DFT results

According to r²SCAN+rVV10, BiScBr6 (#5) has a cell volume (Z = 2) of 525.3 Å³.

According to r2SCAN, CaY4AgAlBi (#46) has a cell volume of 890.6 Å³, a number of formula units Z of 4 and a volume per atom of 27.83 Å³.

According to PBEsol, In2GaAlAs4 (#160) has a cell volume (hexagonal axes) of 611.6 Å³, a number of atoms in the cell of 24 and a volume per atom of 25.48 Å³.

According to HSE06, Cs2TlBiO3 (#198) has a cell volume (28 atoms) of 785.4 Å³.

At the SevenNet-0 (machine-learned potential) level, In2AlAs2Sb (#156) shows a cell volume of 177.7 Å³, a number of formula units Z of 1 and a volume per atom of 29.61 Å³.

According to MACE-MPA-0 (machine-learned potential), BaCa2Ti3O9 (#65) has a cell volume of 366.3 Å³ and a number of atoms in the cell of 30.

At the r²SCAN+U level, Mn2O(PO4) (P21/c) shows a cell volume of 369.3 Å³ and a number of formula units Z of 4.

At the HSE06 level, PtGe2 (#58) shows a cell volume (6 atoms) of 105.6 Å³ and a volume per atom of 17.59 Å³.